Computed values

Crystal  Space group  Functional  Density of states within about 0.4 eV of the Fermi energy [states/eV per atom]  Spin polarization P close to the Fermi level [%]  Largest on-site spin moment [μB]
orthorhombic lanthanum rhodium cobalt arsenide La2RhCo3As4  No. 21  PBEsol  0.623  4.88  0.720